Simulation summary

| Formula | Symmetry | Theory | Result |
|---|---|---|---|
| triclinic Li1 P1 Rb2 S4 | P-1 | r²SCAN+rVV10 | electron m* (∥ b) 0.58 m0; electron effective mass at 4° from [10−1] 5.4 m0; electron effective mass at 28° from [1−11] 7.7 m0 |
| TlAg2InBr6 | R3 | r²SCAN+rVV10 | electron effective mass in the ab plane 0.82 m0; effective mass of electrons along the crystallographic c axis 2.0 m0 |
| monoclinic Ag1 Br3 Cs1 H1 | C2/m | r²SCAN+rVV10 | effective mass of electrons at an angle of 6° to the crystallographic c axis 0.44 m0; electron m* (∥ b) 0.62 m0; CB effective mass m_e* at 6° from the a* direction 0.74 m0 |
| monoclinic S3 Si1 Tl2 | C2/m | r²SCAN+rVV10 | effective mass of electrons at an angle of 4° to the crystallographic c axis 0.48 m0; CB effective mass m_e* at 4° from the a* direction 0.53 m0; electron m* (∥ b) 0.69 m0 |
| orthorhombic NaMgPO4 (sodium magnesium orthophosphate) | Pnma | DFT-r2SCAN | electron m* (∥ b) 0.48 m0; m_e* along a 0.49 m0; effective mass of electrons along the crystallographic c axis 0.50 m0 |
| SrZn2Br6 | C2/c | r²SCAN+rVV10 | CB effective mass m_e* at 15° from the a* direction 0.36 m0; effective mass of electrons at an angle of 15° to the crystallographic c axis 0.41 m0; electron m* (∥ b) 0.44 m0 |
| orthorhombic Ca2 Ir1 O5 Sr1 | Immm | DFT-r2SCAN | m_e* along a 0.32 m0 |
| triclinic Fe4 Mg1 O16 P4 | P-1 | r²SCAN+U | m_e* along a 9.4 m0 |
| Ra2CeS4 | Pbam | r²SCAN+rVV10 | effective mass of electrons along the crystallographic c axis 24 m0 |
| C7H12AgBrN2O7S | P-1 | r²SCAN+rVV10 | m_e* along a 2.0 m0 |
| tetragonal Al1 In2 Sb3 | I-4m2 | r²SCAN+rVV10 | electron effective mass in the ab plane 0.050 m0; effective mass of electrons along the crystallographic c axis 0.066 m0 |
| rhombohedral Ag2 Br6 In1 Na1 | R3 | r²SCAN+rVV10 | electron effective mass in the ab plane 0.35 m0; effective mass of electrons along the crystallographic c axis 0.38 m0 |